First-principles data

Crystal & Space group & Theory & Result \\
\hline
Ba2U(SH)S4 & Cmc21 & r²SCAN+rVV10 & m*$_{DOS}$ (electrons) 9.3 m_0; effective density of states at the conduction band edge at 300 K 7.2e+20 cm⁻³; energy difference from the first conduction band to the next with the same spin 0.00 eV; hole DOS mass m$_{dh}$ 27 m_0; effective density of states for holes at T = 300 K 3.5e+21 cm⁻³; energy separation to the next valence band of the same spin 0.00 eV \\
NaPbCuF$_6$ & P312, no. 149 & DFT-r2SCAN & m*$_{DOS}$ (electrons) 8.0 m_0; effective density of states at the conduction band edge at 300 K 5.7e+20 cm⁻³; energy difference from the first conduction band to the next with the same spin 0.08 eV; m$_h$* 2.0 m_0; hole DOS mass m$_{dh}$ 5.5 m_0; effective density of states for holes at T = 300 K 3.2e+20 cm⁻³ \\
Ba$_3$InBi$_3$ & P6$_3$/m, no. 176 & r²SCAN+rVV10 & m*$_{DOS}$ (electrons) 0.33 m_0; effective density of states at the conduction band edge at 300 K 4.8e+18 cm⁻³; energy separation to the next conduction band 0.21 eV; m$_h$* 0.52 m_0; hole DOS mass m$_{dh}$ 2.4 m_0; effective density of states for holes at T = 300 K 9.4e+19 cm⁻³ \\
MnHC$_2$O$_3$ & P2$_1$/c, no. 14 & DFT-r2SCAN & m*$_{DOS}$ (electrons) 11 m_0; effective density of states at the conduction band edge at 300 K 8.6e+20 cm⁻³; energy difference from the first conduction band to the next with the same spin 0.00 eV; m$_h$* 3.9 m_0; hole DOS mass m$_{dh}$ 7.1 m_0; effective density of states for holes at T = 300 K 4.8e+20 cm⁻³ \\
Rb$_2$Eu(CO$_3$)$_2$ & R$\bar{3}$m, no. 166 & DFT-r2SCAN & m*$_{DOS}$ (electrons) 0.45 m_0; effective density of states at the conduction band edge at 300 K 7.5e+18 cm⁻³; energy difference from the first conduction band to the next with the same spin 0.65 eV; opposite-spin CB edge relative to the overall CB minimum 0.22 eV; hole DOS mass m$_{dh}$ 37 m_0; effective density of states for holes at T = 300 K 5.7e+21 cm⁻³ \\
Na$_9$U$_3$Si$_4$O$_{20}$F$_2$ & P2/m, no. 10 & r²SCAN+U & m*$_{DOS}$ (electrons) 37 m_0; effective density of states at the conduction band edge at 300 K 5.6e+21 cm⁻³; energy difference from the first conduction band to the next with the same spin 0.00 eV; opposite-spin CB edge relative to the overall CB minimum 0.00 eV; hole DOS mass m$_{dh}$ 18 m_0; effective density of states for holes at T = 300 K 1.9e+21 cm⁻³ \\
Ni3Se4O10Cl2 & C2/m & r²SCAN+U & m*$_{DOS}$ (electrons) 8.1 m_0; effective density of states at the conduction band edge at 300 K 5.8e+20 cm⁻³; energy difference from the first conduction band to the next with the same spin 0.00 eV; opposite-spin CB edge relative to the overall CB minimum 0.09 eV; m$_h$* 1.8 m_0; hole DOS mass m$_{dh}$ 1.6 m_0 \\
SrCoPuO$_6$ & P$\bar{3}$1c, no. 163 & r²SCAN+U & m*$_{DOS}$ (electrons) 10 m_0; effective density of states at the conduction band edge at 300 K 8.1e+20 cm⁻³; energy difference from the first conduction band to the next with the same spin 0.00 eV; opposite-spin CB edge relative to the overall CB minimum 0.17 eV; m$_h$* 2.7 m_0; hole DOS mass m$_{dh}$ 3.5 m_0 \\
K3TlPu2Se6 & C2/m & r²SCAN+rVV10 & m*$_{DOS}$ (electrons) 8.8 m_0; effective density of states at the conduction band edge at 300 K 6.6e+20 cm⁻³; energy difference from the first conduction band to the next with the same spin 0.00 eV; opposite-spin CB edge relative to the overall CB minimum 1.51 eV; m$_h$* 2.7 m_0; hole DOS mass m$_{dh}$ 3.2 m_0 \\